DFT results

crystal & symmetry & case & method & result & expt. \\
\hline
Li6Tl2Pb & Cmmm & no spin & DFT-r2SCAN & density 6.14 g/cm³; cohesive energy 2.09 eV/atom; states at Fermi level 0.319 per eV per atom & - \\
PbSnSr$_4$ & P2$_1$/m & - & r²SCAN+rVV10 & density 4.93 g/cm³; energy above competing phases 0 meV/atom; cohesive energy 3.13 eV/atom & - \\
zinc-blende AsB & - & - & DFT-r2SCAN & density 5.20 g/cm³; energy above competing phases 19 meV/atom; cohesive energy 4.63 eV/atom & density 5.22 g/cm³ \\
KS$_2$Sc & R$\bar{3}$m & - & r²SCAN+rVV10 & density 2.71 g/cm³; energy above competing phases -102 meV/atom; cohesive energy 4.88 eV/atom & - \\
B$_2$Ba$_3$Fe$_3$O$_{12}$ & R$\bar{3}$m & - & r²SCAN+U & density 5.00 g/cm³; energy above competing phases 155 meV/atom; states at Fermi level 0.13 per eV per atom & - \\
CGd$_2$O & I4$_1$/amd & - & DFT-r2SCAN & density 8.93 g/cm³; energy above competing phases -19 meV/atom; cohesive energy 6.44 eV/atom; states at Fermi level 0.08 per eV per atom & - \\
MgRh$_2$Tl & Fm$\bar{3}$m & - & DFT-r2SCAN & density 11.18 g/cm³; cohesive energy 3.96 eV/atom; states at Fermi level 0.36 per eV per atom & - \\
Mg$_2$Te$_4$Th & I422 & - & r²SCAN+rVV10 & density 6.16 g/cm³; cohesive energy 3.88 eV/atom & - \\
Te$_2$Tl$_2$Zn & P$\bar{4}$m2 & - & HSE06+D3 & density 8.07 g/cm³; energy above competing phases 77 meV/atom & - \\
Co$_4$NiY & P6/mmm & - & DFT-r2SCAN & density 7.76 g/cm³; energy above competing phases 42 meV/atom; cohesive energy 4.72 eV/atom; states at Fermi level 0.96 per eV per atom & - \\
AlMoTc$_2$ & Fm$\bar{3}$m & - & DFT-r2SCAN & density 9.14 g/cm³; energy above competing phases 49 meV/atom; cohesive energy 5.73 eV/atom; states at Fermi level 0.74 per eV per atom & - \\
BF$_4$Tl & I4$_1$/amd & - & DFT-PBE & density 4.86 g/cm³; energy above competing phases 9 meV/atom; cohesive energy 4.79 eV/atom & - \\
CsO$_4$Re & I4$_1$/a & - & DFT-PBE & density 4.60 g/cm³; energy above competing phases -269 meV/atom; cohesive energy 5.47 eV/atom & CsO4Re (orthorhombic H0_4, Pnma): density 4.99 g/cm³ \\
AsCdPd & F$\bar{4}$3m & - & r²SCAN+rVV10 & density 8.34 g/cm³; energy above competing phases 126 meV/atom; cohesive energy 3.18 eV/atom; states at Fermi level 0.39 per eV per atom & - \\
Cs3W2F9 & R3m & - & r²SCAN+U & density 5.63 g/cm³ & - \\
LiO$_4$TiV & Imma & - & r²SCAN+U & density 3.84 g/cm³; energy above competing phases -5 meV/atom & - \\